{"formula": "In0.9375Ga0.0625As0.9375Sb0.0625/In0.75Al0.25As0.5Sb0.5 heterojunction on a (001) InAs substrate", "xc": "HSE06 + spin-orbit coupling", "conduction band offset (In0.75Al0.25As0.5Sb0.5 relative to In0.9375Ga0.0625As0.9375Sb0.0625) [eV]": 0.625, "valence band offset (In0.9375Ga0.0625As0.9375Sb0.0625 relative to In0.75Al0.25As0.5Sb0.5) [eV]": -0.267, "computed band gap of In0.9375Ga0.0625As0.9375Sb0.0625 [eV]": 0.202, "computed band gap of In0.75Al0.25As0.5Sb0.5 [eV]": 0.560}
{"formula": "hexagonal Sc8PtIn3", "sg": "P6_3mc, #186", "xc": "DFT (r2SCAN)", "computed band-gap energy (incl. SOC) [eV]": 0.00}
{"formula": "hexagonal PrPdAl", "sg": "P-62m, #189", "xc": "DFT (r2SCAN)", "electronic density of states at the Fermi level N(EF) [per eV per atom]": 0.59}
{"formula": "cubic AgBC4N4", "sg": "P-43m, #215", "xc": "HSE06+BSE", "lowest direct exciton binding energy [eV]": 1.888, "lowest bright exciton energy [eV]": 4.371, "refractive index n at 589 nm with electron-hole interaction": 1.658}
{"formula": "triclinic C12H12CdCl2N2O2", "sg": "P-1, #2", "xc": "r2SCAN + spin-orbit coupling", "spin splitting of the valence band [meV]": 0.00, "valence-band spin-splitting coefficient α [eV Å]": 0.00, "energy separation of the spin-split conduction bands [meV]": 0.00, "CB spin-splitting coefficient α [eV Å]": 0.00}
{"formula": "P4/mmm NbIr(100) on P21/c La2Si2O7(011)", "xc": "r2SCAN+rVV10 with HSE06 band edges", "remark": "this method failed a lab check: a barrier's change between two metals on one substrate", "n-SBH [eV]": 2.24, "p-SBH [eV]": 4.71}
{"formula": "BiCuO2", "sg": "P21/m", "xc": "r2SCAN+rVV10", "hull distance [meV per atom]": 63, "energy of cohesion [eV atom⁻¹]": 4.09, "mass density [g/cm³]": 8.05, "E_form (SOC) [eV atom⁻¹]": -0.893}
{"formula": "rhombohedral SbSiSe3", "sg": "R-3, #148", "case": "electrons in the conduction band", "xc": "HSE06 + spin-orbit coupling", "peak relaxation-time-normalized power factor at 300 K with S at least 100 μV K⁻¹ in absolute value [×10¹⁰ W/(m K² s)]": 2.0}